Bi2Te3 [R-3m]
functional: DFT-PBE
cell volume (hexagonal axes, 15 atoms): 553.6 Å³

Ti7Zr4SbO24 [P1]
functional: DFT-r2SCAN
unit cell volume: 777.6 Å³
number of atoms in the cell: 72

BiNaK2 [P63/mmc]
functional: PET-MAD-S 1.6 (machine-learned potential)
cell volume V (Z = 2): 318.5 Å³
volume per atom: 39.81 Å³

In3V2Ti4N3 [C2/c]
functional: DFT-r2SCAN
volume of the unit cell: 670.6 Å³
number of formula units Z: 4

Fe15Ti16Li [Fm-3m]
functional: DFT-r2SCAN
unit-cell volume (128 atoms): 1631 Å³
volume per atom: 12.74 Å³

CoTi7 [Im-3m]
functional: PET-OMat-S (machine-learned potential)
cell volume V (Z = 2): 255.8 Å³

AlNi2As [Pmc21]
functional: PET-OMat-S (machine-learned potential)
cell volume V: 107.9 Å³
number of formula units Z: 2

Y5P4S [I4/m]
functional: DFT-PBEsol
volume of the conventional unit cell: 433.8 Å³
number of atoms in the cell: 20
volume per atom: 21.69 Å³

SnRb2F6 [Fm-3m]
functional: PBE0
unit cell volume (36 atoms): 710.3 Å³

TaNbCSi [R3m]
functional: DFT (LDA)
unit-cell volume (hexagonal axes): 165.2 Å³
number of formula units Z: 3

Mo3Nb2Hf [Cmmm]
functional: mBEEF
volume of the conventional unit cell: 200.6 Å³
number of formula units Z: 2

Na5CuSbAs [R3m]
functional: DFT-PBEsol
unit-cell volume (hexagonal axes, Z = 3): 581.5 Å³
volume per atom: 24.23 Å³